According to SCAN, Ba4Te3S [Pm-3m] has a unit cell volume of 331.2 Å³, a number of formula units Z of 1 and a volume per atom of 41.39 Å³. According to DFT-PBEsol, Fe3Rh4Si [#139] (remark: doubtful: it relaxed to a cell whose proportions differ from the given one's by over 8%) has a unit cell volume (16 atoms) of 203.2 Å³.